Computed values

## eta-AuSn4 (Ccce)
DFT-PBEsol results
unit cell volume (20 atoms): 498.1 Å³

## Mn3Cu3ZnAl5 (P4mm, tetragonal)
DFT-PBEsol results
volume of the unit cell (Z = 1): 152.5 Å³
volume per atom: 12.71 Å³

## Au3Cd (P63/mmc)
DFT-PBE results
remark: doubtful
volume of the unit cell: 149.0 Å³
number of atoms in the cell: 8

## Sc6TaO12 (R-3, rhombohedral)
MACE-MPA-0 (machine-learned potential) results
cell volume V (hexagonal axes): 675.4 Å³
number of atoms in the cell: 57

## SrTiCu (I4/mmm, tetragonal)
DFT-r2SCAN results
cell volume: 978.8 Å³
number of formula units Z: 12
volume per atom: 27.19 Å³

## NaNCS (R3m, rhombohedral)
PET-OMAD-S (machine-learned potential) results
unit cell volume (hexagonal axes, 12 atoms): 236.0 Å³

## CoNi2Cu2 (C2)
DFT-r2SCAN results
unit-cell volume: 109.4 Å³
number of formula units Z: 2
volume per atom: 10.94 Å³

## Be2Pb2AsP3 (C2)
r2SCAN+rVV10 results
unit cell volume: 340.5 Å³
number of atoms in the cell: 16
volume per atom: 21.28 Å³

## CuCd4As3 (P-6m2, hexagonal)
PET-OMAD-S (machine-learned potential) results
unit-cell volume: 173.7 Å³
number of formula units Z: 1

## Li2YBiTe4 (P2/m, monoclinic)
DFT-HSE06 results
conventional cell volume: 232.2 Å³
number of atoms in the cell: 8

## SrMg (Cmmm, orthorhombic)
DFT (LDA) results
volume of the conventional unit cell: 134.0 Å³
number of atoms in the cell: 4

## In2GaAlN4 (I-4, tetragonal)
SevenNet-0 (machine-learned potential) results
unit-cell volume: 214.8 Å³
number of formula units Z: 2

## NaLaGa8 (C2/m, monoclinic)
DFT-PBE results
cell volume V: 422.8 Å³
number of formula units Z: 2

## B1 ZnO
DFT-r2SCAN results
unit-cell volume: 78.18 Å³
number of atoms in the cell: 8
volume per atom: 9.773 Å³

## Hg4Ag5 (I4/mmm)
DFT-r2SCAN results
unit cell volume (18 atoms): 352.3 Å³
volume per atom: 19.57 Å³

## MoIr5 (Cmmm, orthorhombic)
PET-OMat-S (machine-learned potential) results
unit cell volume: 175.7 Å³
number of formula units Z: 2

## PtNiAl2 (Pmn2_1, orthorhombic)
PET-MAD-S 1.6 (machine-learned potential) results
unit-cell volume (8 atoms): 110.1 Å³

## CdGa2Se3Te (P1)
PET-OMat-S (machine-learned potential) results
volume of the unit cell: 201.6 Å³
number of formula units Z: 1
volume per atom: 28.80 Å³

## Pt3SiGe (Cmcm)
PET-OMat-S (machine-learned potential) results
unit cell volume: 318.6 Å³
number of formula units Z: 4
volume per atom: 15.93 Å³

## TiO2(B) (C2/m, monoclinic)
GFN1-xTB (tight binding) results
cell volume (24 atoms): 253.7 Å³

## BaMgSbH (P4/nmm)
DFT-r2SCAN results
cell volume V: 207.0 Å³
number of atoms in the cell: 8

## Na2MgSnSe4 (I-4)
DFT (LDA) results
remark: doubtful: it relaxed to a cell whose proportions differ from the given one's by over 8%
conventional cell volume (Z = 2): 436.1 Å³

## Ag2TeO3 (P2_1/c, monoclinic)
DFT-r2SCAN results
unit-cell volume (24 atoms): 364.8 Å³

## Cs3HgCl5 (I4/mcm, tetragonal)
DFT-r2SCAN results
unit cell volume (36 atoms): 1306 Å³

## GaSiO3 (P2_1, monoclinic)
r2SCAN+rVV10 results
unit cell volume: 546.8 Å³
number of formula units Z: 8

## MnIn5I7 (Cm, monoclinic)
r2SCAN+U+rVV10 results
unit cell volume: 1091 Å³
number of atoms in the cell: 26
volume per atom: 41.98 Å³

## fcc Ir (Fm-3m)
DFT-r2SCAN results
conventional cell volume (4 atoms): 56.80 Å³

## NaGa2 (I4/mmm, tetragonal)
DFT-PBEsol results
unit-cell volume (Z = 2): 117.1 Å³

## Ca5Au4Mg (P4/mmm, tetragonal)
DFT-PBEsol results
cell volume (Z = 1): 242.2 Å³

## Al3TaO7 (C222_1, orthorhombic)
DFT-HSE06 results
unit cell volume: 440.4 Å³
number of atoms in the cell: 44

## KCuVN2 (P-4m2, tetragonal)
DFT-PBEsol results
unit cell volume: 74.86 Å³
number of atoms in the cell: 5

## CdAl4P4Se (R3m, rhombohedral)
DFT-r2SCAN results
cell volume (hexagonal axes): 653.4 Å³
number of atoms in the cell: 30